Formula	Space group	Functional	Result
TiNbSn2As2	P4mm	HISS	unit cell volume 116.1 Å³; number of atoms in the cell 6
rhombohedral SrSiF6	R-3	PET-MAD-S 1.6 (machine-learned potential)	unit-cell volume (hexagonal axes, Z = 3) 329.4 Å³; volume per atom 13.72 Å³
cubic Zn3GeO	Pm-3m	HSE06	unit-cell volume (Z = 1) 73.21 Å³
Cd2Ni3O5	R-3m	r2SCAN+U	volume of the conventional unit cell (hexagonal axes, 30 atoms) 318.3 Å³; volume per atom 10.61 Å³
tetragonal Na2CdO2	I4/mmm	PBEsol	cell volume 153.8 Å³; number of formula units Z 2
triclinic Cu2Ag2Al3	P1	EAM (force field)	unit-cell volume 109.0 Å³; number of atoms in the cell 7
monoclinic Sb5Se5S2	C2/m	r2SCAN+rVV10	unit cell volume (Z = 2) 648.5 Å³
K3InBr6	P21/c	r2SCAN+rVV10	unit cell volume 667.4 Å³; number of atoms in the cell 20